Calculated properties

At the r2SCAN level, Re3Si5Tm2 in P4/mnc, tetragonal shows a plasma frequency of 2.07 eV, a rms Fermi velocity of 2.70 ×10⁵ m/s, a resistivity times mean free path of 34.0 ×10⁻¹⁶ Ω m², a lowest plasma frequency of 1.27 eV, a highest plasma frequency of 3.10 eV and a resistivity times mean free path along best axis of 16.4 ×10⁻¹⁶ Ω m².
According to r2SCAN, InNScTi2 in P4/mmm, tetragonal has a plasma frequency of 2.47 eV, a rms Fermi velocity of 2.64 ×10⁵ m/s, a resistivity times mean free path of 23.1 ×10⁻¹⁶ Ω m², a lowest plasma frequency of 2.39 eV, a highest plasma frequency of 2.50 eV and a resistivity times mean free path along best axis of 22.9 ×10⁻¹⁶ Ω m².